| formula | symmetry | case | functional | result | experimental value |
|---|---|---|---|---|---|
| AgMn2Se3 | Cmc21 | - | r2SCAN+rVV10 | formation energy per atom -0.58 eV per atom | - |
| 1T-NiTe2 | P-3m1 | - | phonons alone in r2SCAN, at 300 K | r2SCAN electron mean free path at 300 K 6.4 nm | - |
| Au2(SO4)3 | Cc | - | r2SCAN+rVV10 | volume 18.3 Å³/atom | - |
| NaBaP | P-62m | - | HSEsol | computed minimum direct band gap 1.46 eV; crystal density 3.84 g cm⁻³; energy relative to competing phases -75 meV/atom | - |
| Li2YBi2 | P-3m1 | - | r2SCAN+rVV10 | volume 26.7 Å³/atom | - |
| CuBe2Cr3O12 | C2 | - | DFT (PBE) | formation energy per atom -1.80 eV per atom | - |
| cesium hexabromopalladate(IV) | I4/mmm | - | hybrid DFT (HSE06) | computed minimum direct band gap 1.38 eV | - |
| MnBe2 | P63/mmc | - | DFT (r2SCAN) | magnetic moment per atom 0.00 μB/atom | - |
| Cs2O2 | Immm | - | hybrid DFT (HSE06) | computed band-gap energy 3.04 eV | - |
| C54 titanium disilicide | - | uniaxially strained by +0.75% along [010] | DFT (PBEsol) | room-temperature resistivity 11.2 μΩ-cm | unstrained TiSi2 (C54, Fddd): resistivity = 18 μΩ cm |
| hexagonal rhenium diboride | P63/mmc | - | DFT (PBE) | electronic density of states near the Fermi level (within about 0.2 eV) 0.217 states/eV per atom | - |
| TlOs2O4(PO4) | C2 | - | DFT (r2SCAN) | energy gain of the FM state over the most stable alternative spin configuration -132.9 meV per magnetic atom | - |